DFT results

a learned potential, on a structure that the potential relaxed and DFT didn't predicts that Ta$_2$OsSi (P4$_2$/n) has a MLIP-relaxed volume (no DFT relaxation) of 15.65 A^3/atom, a formation energy from a machine-learning potential on its own relaxed structure without DFT relaxation of -0.483 eV/atom and a ML-potential decomposition energy (negative if stable, structure relaxed by the potential and not by DFT) of 58 meV/atom.
a learned potential, on a structure that the potential relaxed and DFT didn't predicts that Ba9Nb7O24 (R-3) has a MLIP-relaxed volume (no DFT relaxation) of 14.37 A^3/atom, a formation energy from a machine-learning potential on its own relaxed structure without DFT relaxation of -3.093 eV/atom and a ML-potential decomposition energy (negative if stable, structure relaxed by the potential and not by DFT) of 76 meV/atom.
a learned potential, on a structure that the potential relaxed and DFT didn't gives Pd$_5$Ga$_2$O$_8$ (P2/m) a MLIP-relaxed volume (no DFT relaxation) of 11.52 A^3/atom, a formation energy from a machine-learning potential on its own relaxed structure without DFT relaxation of -1.121 eV/atom and a ML-potential decomposition energy (negative if stable, structure relaxed by the potential and not by DFT) of 31 meV/atom.